formula  space group  case  method  energy of cleavage [J/m^2]
β-GaS  P63/mmc  sheet, 2 layers  rev-vdW-DF2  0.27